{"compound": "digallium trisulfide (Ga2S3)", "space_group": "#8", "method": "r²SCAN", "temperature coefficient of the conduction band edge at 300 K (fixed lattice) [meV/K]": -0.48, "ZPR_c at fixed lattice constants [meV]": -91, "conduction band edge shift at 300 K (fixed lattice) [meV]": -192}
{"compound": "Ba4Te2SeS", "space_group": "#10", "method": "r²SCAN", "fixed-lattice dE_VBM/dT at 300 K [meV/K]": 0.35, "VBM ZPR (fixed lattice) [meV]": 63, "electron–phonon renormalisation of the valence band maximum at 300 K with fixed lattice parameters [meV]": 141}
{"compound": "ScGa7N8", "space_group": "#8", "method": "r²SCAN", "fixed-lattice dE_VBM/dT at 300 K [meV/K]": 0.18, "VBM ZPR (fixed lattice) [meV]": 122, "electron–phonon renormalisation of the valence band maximum at 300 K with fixed lattice parameters [meV]": 153}
{"compound": "AgZn2AlTe4", "space_group": "#121", "method": "r²SCAN", "temperature coefficient of the conduction band edge at 300 K (fixed lattice) [meV/K]": -0.17, "ZPR_c at fixed lattice constants [meV]": -18, "conduction band edge shift at 300 K (fixed lattice) [meV]": -59}